First-principles data

With r2SCAN, we obtain for cubic Ca-Ag compound CaAg [Pm-3m] a unit-cell volume (2 atoms) of 50.09 Å³.

With PET-OMAD-S (machine-learned potential), we obtain for orthorhombic Nb2AsP [Imm2] a unit-cell volume of 131.1 Å³ and a number of formula units Z of 2.

With PBE, we obtain for CsCu2Cl3 [Cmcm] a unit-cell volume (Z = 4) of 685.9 Å³.

With r2SCAN+D3(BJ), we obtain for rhombohedral CAl4Cl6O [R3m] a unit-cell volume (hexagonal axes) of 934.1 Å³ and a number of atoms in the cell of 36.

Calculations on delta′-NbN [P63/mmc] with r2SCAN yield a unit-cell volume (Z = 2) of 42.62 Å³.

Calculations on Rb4MoS4 [P-43m] with PBEsol yield a unit-cell volume of 287.3 Å³ and a number of atoms in the cell of 9.

With r2SCAN, we obtain for orthorhombic Pd-Ag-Hg compound Pd4Ag3Hg [Amm2] a unit-cell volume of 262.2 Å³, a number of formula units Z of 2 and a volume per atom of 16.39 Å³.

With PET-OMat-S (machine-learned potential), we obtain for tetragonal Pd-Cu-In compound Pd5CuIn4 [P4/mmm] a unit-cell volume (10 atoms) of 171.5 Å³.